Computed values

formula, symmetry, functional, remark, result
monoclinic CsKI2O6, No. 6, DFT (r2SCAN), -, volume of the conventional unit cell 190.7 Å³; number of formula units Z 1
rhombohedral MoMn, No. 166, DFT (PBEsol), not the ground state, unit cell volume (hexagonal axes) 79.16 Å³; number of atoms in the cell 6
orthorhombic LaAuS2, No. 58, vdW-DF, -, cell volume (Z = 2) 217.6 Å³
Ta3NbW2Cu2, Pmm2, HSE12s, -, conventional cell volume 128.1 Å³; number of formula units Z 1
orthorhombic PtAu2Bi4, No. 65, r²SCAN+rVV10, -, unit cell volume (Z = 2) 378.3 Å³; volume per atom 27.02 Å³
tetragonal Co3NiSi8, No. 139, GFN1-xTB (tight binding), -, volume of the conventional unit cell 332.9 Å³; number of atoms in the cell 24; volume per atom 13.87 Å³
monoclinic ordered La3As0.5P1.5, No. 8, MACE-MPA-0 (machine-learned potential), -, cell volume V (20 atoms) 650.6 Å³
rhombohedral LiAsTe2, No. 148, DFT (r2SCAN), -, unit cell volume (hexagonal axes) 2184 Å³; number of atoms in the cell 72; volume per atom 30.34 Å³
Sc6O3N2, C2/m, vdW-DF3-opt2, -, unit cell volume (Z = 2) 267.7 Å³
monoclinic Ta3NbW, No. 12, DFT (r2SCAN), -, cell volume V (Z = 4) 350.0 Å³
hexagonal RhIrZn4Si2, No. 187, DFT (r2SCAN), -, conventional cell volume (Z = 1) 116.4 Å³
tetragonal Ca2AuPd, No. 123, DFT (LDA), -, unit cell volume (Z = 1) 83.04 Å³
Pd2ZrO6, P-31m, DFT (r2SCAN), -, cell volume V (Z = 1) 101.7 Å³
monoclinic CaRuSb2Te6, No. 10, DFT (r2SCAN), -, unit cell volume 641.2 Å³; number of formula units Z 2
monoclinic Sc4Pb3Ge5, No. 8, PET-MAD-S 1.6 (machine-learned potential), -, volume of the unit cell 512.2 Å³; number of atoms in the cell 24; volume per atom 21.34 Å³
monoclinic InGaS3, No. 9, DFT (r2SCAN), -, cell volume V 492.6 Å³; number of atoms in the cell 20
monoclinic Y6BiP3S2, No. 12, DFT (r2SCAN), -, volume of the conventional unit cell 570.5 Å³; number of formula units Z 2; volume per atom 23.77 Å³
tetragonal AgAl, No. 129, DFT (r2SCAN), -, cell volume V (Z = 2) 66.04 Å³
Zr2AlB6, R-3m, PET-OMAD-S (machine-learned potential), -, "volume of the conventional unit cell (hexagonal axes, 27 atoms) 260.6 Å³"
monoclinic C6H4PbS2, No. 14, r²SCAN+rVV10, -, cell volume V 667.7 Å³; number of formula units Z 4
tetragonal Ir3Si, No. 140, DFT (r2SCAN), -, volume of the conventional unit cell 219.4 Å³; number of atoms in the cell 16
cubic Pd7Au, No. 225, OFR2, -, cell volume 478.2 Å³; number of formula units Z 4
Tl2Mn2SnSe6, C2/m, r²SCAN+rVV10, -, unit cell volume 566.9 Å³; number of atoms in the cell 22; volume per atom 25.77 Å³
RbNaCuP, P21/m, hybrid DFT (HSE06), -, volume of the conventional unit cell 213.1 Å³; number of formula units Z 2